With r²SCAN with HSE06 band edges, we obtain for an interstitial H atom (H_{i}) in AgZn2AlSe4 (space group I-42m) (at the allowed chemical potentials that minimize its formation energy) an energy of defect formation with the Fermi level at the gap centre of 1.68 eV.

Calculations on Mg on Cu's site in La2Cu2O2TeS (space group P4mm) (in the growth that favours it most) with r²SCAN with HSE06 band edges (remark: further charges may be stable) yield an energy of defect formation with the Fermi level at the gap centre of 1.99 eV.

Calculations on Si on N's site in CaSiN2 (space group Pbca) (site 8c at 0.15 0.72 0.04, in the growth that favours it most) with r²SCAN with HSE06 band edges (remark: further charges may be stable) yield an energy of defect formation with the Fermi level at the gap centre of 4.26 eV.

With r²SCAN+rVV10 with HSE06 band edges, we obtain for a Li dopant on a Cd site (Li_{Cd}) in Cd3ZnTe4 (space group I-42m) (2a site (0, 0, 0), most favorable growth conditions for the defect) an energy of defect formation with the Fermi level at the gap centre of 0.08 eV.

With r²SCAN+rVV10 with HSE06 band edges, we obtain for a vacancy on the Pr sublattice (V_{Pr}) in Rb3Pr3P4S16 (space group P-1) (most favourable growth environment for this defect, position 2i, (x, y, z) = (0.25, 0.47, 1.0)) (remark: further charges may be stable) an energy of defect formation with the Fermi level at the gap centre of 1.11 eV.

Calculations on a Na-on-Mg antisite (Na_{Mg}) in Na14Mg2Te9 (space group P-3) (at the allowed chemical potentials that minimize its formation energy) with r²SCAN+rVV10 with HSE06 band edges (remark: further charges may be stable) yield an energy of defect formation with the Fermi level at the gap centre of 0.35 eV.

With r²SCAN with HSE06 band edges, we obtain for Y on Zn's site in YZnAsO (space group P4/nmm) (in the growth that favours it most) an energy of defect formation with the Fermi level at the gap centre of 2.61 eV.

Calculations on Ge on P's site in Ca5Al2P6 (space group Pbam) (site 4h at 0.01 0.41 0.5, in the growth that favours it most) with r²SCAN with HSE06 band edges yield an energy of defect formation with the Fermi level at the gap centre of 0.87 eV.